Computed values

| crystal | symmetry | theory | result |
|---|---|---|---|
| 1T-PtSe2 | P-3m1 | optB88-vdW | unit cell volume 65.11 Å³; number of atoms in the cell 3 |
| La2NiSn | Pnma | BEEF-vdW | unit cell volume 456.5 Å³; number of atoms in the cell 16 |
| LuAlH6 | R-3m | SevenNet-l3i5 (machine-learned potential) | unit cell volume (hexagonal axes, Z = 3) 192.5 Å³ |
| ordered In0.4Al0.6P0.6As0.4 | R3m | RPBE | unit cell volume (hexagonal axes, 30 atoms) 746.9 Å³ |
| Sr5Mg | P-62m | DFT-r2SCAN | unit cell volume 295.6 Å³; number of atoms in the cell 6 |
| BaCuSb | P6_3/mmc | PBEsol+D3(BJ) | unit cell volume 161.9 Å³; number of formula units Z 2 |
| Tl2Zn3Ga4S12 | I-4 | r2SCAN+rVV10 | unit cell volume (42 atoms) 925.3 Å³ |
| RhPtIr2 | P4/mmm | PET-OMat-S (machine-learned potential) | unit cell volume 60.06 Å³; number of formula units Z 1 |
| Nb4Co7Ge6 | Im-3m | SevenNet-0 (machine-learned potential) | unit cell volume (Z = 2) 457.6 Å³; volume per atom 13.46 Å³ |
| InGa3As2Sb2 | Pm | DFT-PBEsol | unit cell volume 215.3 Å³; number of formula units Z 1 |
| Y8O8STe3 | P4/mmm | DFT-PBEsol | unit cell volume (Z = 1) 361.1 Å³ |
| SnGe3Te4 | R3m | DFT-r2SCAN | unit cell volume (hexagonal axes) 711.3 Å³; number of formula units Z 3; volume per atom 29.64 Å³ |